Simulation summary

Within r²SCAN+rVV10, monoclinic C14H19ClO in P2_1/m, no. 11 is found to have a unit cell volume (Z = 2) of 613.2 Å³.

Within PET-OMat-S (machine-learned potential), CrPd5As in P4/mmm (remark: not the ground state) is found to have a unit-cell volume (7 atoms) of 111.0 Å³ and a volume per atom of 15.85 Å³.

Within r²SCAN, tetragonal SrNb2O3 in I4/mmm, no. 139 is found to have a volume of the unit cell (24 atoms) of 349.9 Å³ and a volume per atom of 14.58 Å³.

orthorhombic Ce2AcPt4 in Immm, no. 71 was studied in r²SCAN, where its volume of the unit cell (Z = 2) equals 337.8 Å³.

rhombohedral NaLa2FeO6 in R-3, no. 148 was studied in r²SCAN, where its unit cell volume (hexagonal axes, Z = 3) equals 367.4 Å³.

Y12Co6Pd in Im-3 was studied in r²SCAN, where its cell volume V equals 893.4 Å³, its number of formula units Z equals 2 and its volume per atom equals 23.51 Å³.

Within HSE06, cubic V7Cu in Im-3m, no. 229 is found to have a cell volume of 204.9 Å³, a number of atoms in the cell of 16 and a volume per atom of 12.81 Å³.

Within PBEsol, orthorhombic TaNb2VN4 in Pmm2, no. 25 is found to have a volume of the unit cell (Z = 1) of 80.91 Å³.

Within SG4, LiSr2AuO4 in P4/mmm is found to have a cell volume (Z = 1) of 110.0 Å³.

Within LDA+SOC, tetragonal ZrVMoGa4 in I-4m2, no. 119 is found to have a unit cell volume of 209.8 Å³ and a number of atoms in the cell of 14.

Within r²SCAN+rVV10, monoclinic Cu2InGaSe2Te2 in C2, no. 5 is found to have a unit cell volume (16 atoms) of 408.8 Å³ and a volume per atom of 25.55 Å³.

Within r²SCAN, Ca3Ir4Ge13 in Pm-3n is found to have a unit-cell volume (Z = 2) of 739.2 Å³.

orthorhombic Th2Co2Tl in Cmmm, no. 65 was studied in r²SCAN, where its volume of the conventional unit cell (Z = 2) equals 216.4 Å³.

cubic Mg2Ge was studied in r²SCAN, where its unit cell volume (Z = 4) equals 258.9 Å³.

monoclinic GeSi5P7N in Pm, no. 6 was studied in PET-OMat-S (machine-learned potential), where its conventional cell volume (14 atoms) equals 297.7 Å³.

Within HSE06, Rb2HgF4 in Amm2 is found to have a unit cell volume of 274.3 Å³ and a number of formula units Z of 2.

Within r²SCAN, monoclinic CuTiTaO5 in P2_1, no. 4 is found to have a volume of the unit cell (16 atoms) of 219.5 Å³.

Within PBE, ZrSi3O8 in P2/m is found to have a cell volume (12 atoms) of 110.8 Å³.

RbLiFBr in R3m was studied in SevenNet-l3i5+D3(BJ) (machine-learned potential), where its unit cell volume (hexagonal axes, Z = 3) equals 261.0 Å³.

cubic La2TiCoS6 in Fm-3m, no. 225 was studied in PBEsol, where its cell volume V equals 754.4 Å³, its number of formula units Z equals 4 and its volume per atom equals 18.86 Å³.

monoclinic Cu2SiSTeSe in P2_1, no. 4 was studied in PBEsol, where its unit cell volume equals 247.3 Å³ and its number of formula units Z equals 2.

monoclinic BiNi2AlO6 in C2, no. 5 was studied in r²SCAN+U+rVV10, where its volume of the unit cell equals 231.4 Å³ and its number of formula units Z equals 2.

tetragonal LaAgPb5 in P4/mmm, no. 123 was studied in PBE, where its volume of the unit cell equals 216.7 Å³ and its number of formula units Z equals 1.

Within r²SCAN, tetragonal Sc3Ir2Zn in P4/mmm, no. 123 is found to have a unit cell volume (Z = 1) of 103.0 Å³.